Simulation summary

Task: estimate the r²SCAN result for the tetragonal NiAl₄(110) surface (I4/mmm, #139) (3.9 Å film).
Answer: density of states within about 0.2 eV of the Fermi level 0.524 states/eV per atom

Q: What does HSE give for the Cu interstitial (Cuᵢ) in amorphous SiN (atomic ratio Si:N = 42.9:57.1) (remark: this method failed its lab check in oxides; a learned potential made the glass; the carrier often lies away from the defect)?
A: The standard deviation over sites of the transition level above valence band (+2/+1) is 0.21 eV.

Q: What does r²SCAN+rVV10 give for Fm-3m GeTe(110) on top of I-42d CuGaSe₂(101)?
A: The work of separation is 0.538 J/m², the shortest distance across is 2.37 Å and the interface dipole is 0.0145 eV.

Q: What does r²SCAN+rVV10 with HSE06 band edges give for the S vacancy (V_S) in trigonal Mg₂TeS (P3m1, #156) (in the growth that favours it most) (remark: further charges may be stable)?
A: The formation energy with Fermi level at valence band top (charge +2) is -0.95 eV, the formation energy with Fermi level at valence band top (charge +1) is 0.25 eV, the formation energy with Fermi level at valence band top (charge 0) is 1.28 eV, the formation energy with Fermi level at valence band top (charge -1) is 3.81 eV and the formation energy with Fermi level at valence band top (charge -2) is 6.83 eV.

Task: estimate the r²SCAN+U result for CrO (Cccm).
Answer: hole mass (along c) 1.7 m_e, hole mass (along b) 2.0 m_e and hole mass (along a) 2.7 m_e

Q: What does r²SCAN + spin-orbit coupling give for electrons in Ca2HfZrN4 (P2/m) (remark: The undoped crystal's own electrons and holes change the coefficient by 10 μV/K or more up to 10¹⁸ per cm³ at 900 K, and the second set's often at heavier doping and lower temperature too. Those values hang on the gap, and on giving electrons and holes the same relaxation time. r2SCAN usually makes a gap too narrow. HSE06 gives these bands a gap of 1.37 eV)?
A: The Seebeck coefficient at 900 K (doping 1e+18 per cm³) is -475 μV/K, the Seebeck coefficient at 900 K (doping 1e+19 per cm³) is -418 μV/K, the Seebeck coefficient at 900 K (doping 1e+20 per cm³) is -229 μV/K and the Seebeck coefficient at 900 K (doping 1e+21 per cm³) is -81 μV/K.

Q: What does r²SCAN give for hexagonal Mg₂MoCr₃C₂ (P6₃/mmc, #194)?
A: The largest atomic moment is 2.17 μB, the magnetisation is 0.00 T, the size of the spin polarisation at Fermi level is 0.00 % and the lead of parallel spins over the best other order is -90 meV per magnetic atom.

Task: estimate the AFQMC on the volume (against r²SCAN) result for tetragonal Cu₂AlBO₄ (I-4, #82).
Answer: correction by AFQMC to the volume 0.6 %